Computed values

formula & space group & case & functional & result \\
\hline
hexagonal CaGa$_{2}$ & P6$_{3}$/mmc & - & r2SCAN & per-atom electron population of the occupied Ga(4s) states 1.2; occupied Ga 4s band centre relative to E$_{F}$ -6.95 eV; per-atom electron population of the occupied Ga(4p) states 2.5; occupied Ga 4p band centre relative to E$_{F}$ -2.95 eV \\
BaAu2(SO4)4 & C2/m & - & HSE06 & calculated electronic band gap 3.58 eV \\
rock-salt MgS & Fm-3m & (110) surface, ending in half a plane of MgS over MgS, from the bulk band edges & r2SCAN & valence band maximum below the vacuum level 5.69 eV \\
monoclinic AlAsIn$_{2}$Se$_{3}$ & Cm & - & r2SCAN+rVV10 & mean on-site force constant Φ$_{ii}$ of In 139 N/m; mean on-site force constant Φ$_{ii}$ of Al 167 N/m; mean on-site force constant Φ$_{ii}$ of As 166 N/m; mean on-site force constant Φ$_{ii}$ of Se 118 N/m \\
monoclinic Ca$_{4}$SmO(BO$_{3}$)$_{3}$ (samarium calcium oxoborate) & Cm & - & r2SCAN & largest squared electromechanical coupling factor for thickness-shear vibration 13.4 %; maximum e$_{31}$,f 1.02 C/m²; max. energy harvesting FoM 9.1 GPa \\
In0.25Ga0.75As0.25Sb0.75/Al0.0625Ga0.9375As0.0625Sb0.9375 on GaSb(001) & - & - & HSE06 + SOC & CBM of the second layer relative to the first layer 0.259 eV; VBM of the first layer relative to the second layer -0.0187 eV; calculated E$_{g}$(first layer) 0.323 eV; calculated E$_{g}$(second layer) 0.563 eV \\
rhombohedral CdPb$_{3}$S$_{5}$Sn & R3m & uniaxial strain ∥ [0001]: -1% & PET-OMat-S (machine-learned potential) & atomic volume 25.3 A^3/atom \\
Ni$_{x}$Rh$_{1-x}$Al (x = 0.233) & Pm-3m & configurationally random alloy & r2SCAN & mixing energy per atom (ΔE$_{mix}$) 25.3 meV per atom; enthalpic interaction parameter 0.283 eV per shared site; mass density 7.68 g/cc; excess volume relative to Vegard's law 0.6 % \\